Calculated properties

Al2BiLaO6 [Imm2], -1.5% [100] uniaxial strain | HSE06 hybrid DFT | longest distance from Bi to its first shell of neighbours 3.040 Å | mean transverse strain 0.295 %